Computed values

| crystal | symmetry | system | theory | defect luminescence FWHM at 300 K [eV] | defect Huang-Rhys factor S |
|---|---|---|---|---|---|
| MgCdSe2 | P-4m2 | Cu at the Cd position (CuCd) | the study of a defect (r2SCAN+rVV10, along one configuration coordinate) | 0.25 | 7.5 |
| Ag2CuAsO4 | P1 | Pt on Ag's site | the study of a defect (r2SCAN, along one configuration coordinate) | 0.31 | 11.1 |